DFT results

K1 Mo2 O8 Rb3 (P-3m1, no. 164) by r2SCAN meta-GGA => electron mass (in the ab plane) 4.1 m_e, electron mass (along c) 5.7 m_e
Br8 K2 Pb1 Pu1 (P2/m, no. 10) by r²SCAN+rVV10 => electron mass (along a) 17 m_e
BaMg2Bi2 (P-3m1) by r²SCAN+rVV10 => electron mass (in the ab plane) 0.24 m_e, electron mass (along c) 1.7 m_e
N2 Rb1 Ta1 (I-42d, no. 122) by r2SCAN meta-GGA => electron mass (in the ab plane) 0.60 m_e, electron mass (along c) 0.95 m_e
Hf2 K2 Mg1 Se6 (C2/m, no. 12) by r²SCAN+rVV10 => electron mass (along b) 0.50 m_e, electron mass (at 5° from a) 0.62 m_e, electron mass (at 5° from the normal to the ab plane) 2.3 m_e
As1 Na2 Rb1 (Pmmn, no. 59) by r²SCAN+rVV10 => electron mass (along a) 0.12 m_e, electron mass (along c) 0.12 m_e, electron mass (along b) 0.15 m_e
Cd1 F4 Pd1 (I4/mcm, no. 140) by r2SCAN meta-GGA => electron mass (in the ab plane) 8.1 m_e, electron mass (along c) 1.2 m_e
Cs1 Gd1 S4 (P4/nbm, no. 125) by r²SCAN+rVV10 => electron mass (in the ab plane) 0.51 m_e, electron mass (along c) 4.2 m_e
Ni2Mn3O8 (C2/m) by r²SCAN+U => electron mass (at 3° from the normal to the ab plane) 1.2 m_e, electron mass (along b) 2.4 m_e, electron mass (at 3° from a) 2.5 m_e
Ca1 N4 Sr1 Ti2 (P4mm, no. 99) by r2SCAN meta-GGA => electron mass (in the ab plane) 0.23 m_e
CsLiMoO4 (P63) by r2SCAN meta-GGA => electron mass (in the ab plane) 23 m_e, electron mass (along c) 3.6 m_e
C14H14O5 (P-1, no. 2) by r²SCAN+rVV10 => electron mass (at 3° from [110]) 1.6 m_e, electron mass (at 15° from [1−10]) 12 m_e
Ag1 Bi2 Cs5 (R-3m, no. 166) by r²SCAN+rVV10 => electron mass (in the ab plane) 0.20 m_e, electron mass (along c) 0.19 m_e
Ag1 Cu3 F12 Rb4 (I4/mmm, no. 139) by r2SCAN meta-GGA => electron mass (in the ab plane) 1.4 m_e, electron mass (along c) 4.2 m_e
orthorhombic dysprosium orthochromite by r²SCAN+U => electron mass (along a) 1.2 m_e, electron mass (along c) 1.2 m_e, electron mass (along b) 1.7 m_e
Cu2 Te4 W1 (P-42m, no. 111) by r²SCAN+rVV10 => electron mass (in the ab plane) 1.3 m_e, electron mass (along c) 0.70 m_e
Pb2In3PaTe6 (C2/m) by r²SCAN+rVV10 => electron mass (along b) 42 m_e, electron mass (at 3° from a) 46 m_e
Hf3 O12 Sr4 Ti1 (P-1, no. 2) by r2SCAN meta-GGA => electron mass (along a) 0.60 m_e, electron mass (along b) 0.65 m_e
Ce2 Cl3 H1 (C2/m, no. 12) by r²SCAN+U => electron mass (along b) 5.1 m_e, electron mass (along a) 6.7 m_e
Bi1 I1 Po1 (P3m1, no. 156) by r²SCAN+rVV10 => electron mass (in the ab plane) 0.18 m_e, electron mass (along c) 0.37 m_e
vanadocene (C10H10V) by r²SCAN+rVV10 => electron mass (along b) 3.0 m_e, electron mass (at 20° from the normal to the bc plane) 4.6 m_e, electron mass (at 20° from c) 28 m_e
Rb2PdBr2Cl2 (Pmm2) by r²SCAN+rVV10 => electron mass (along b) 0.70 m_e, electron mass (along c) 0.74 m_e, electron mass (along a) 9.8 m_e
C18H8CuF4N2O4 (P-1, no. 2) by r²SCAN+rVV10 => electron mass (at 10° from c) 33 m_e, electron mass (at 26° from [110]) 40 m_e
Au1 Bi1 S1 Se1 (R3m, no. 160) by r²SCAN+rVV10 => electron mass (in the ab plane) 0.17 m_e, electron mass (along c) 1.7 m_e